M'-type yttrium tantalate by SevenNet-l3i5 (machine-learned potential) → volume of the unit cell (Z = 2) 152.3 Å³, volume per atom 12.69 Å³
La2PdCuGe2 (#187) by PBEsol → volume of the conventional unit cell (6 atoms) 131.2 Å³
Cs2AuPBr6 (P4/mmm) by PET-OMAD-S (machine-learned potential) → conventional cell volume (10 atoms) 305.3 Å³
MgAl2HfO6 (#164) by rev-vdW-DF2 → volume of the unit cell 112.4 Å³, number of formula units Z 1, volume per atom 11.24 Å³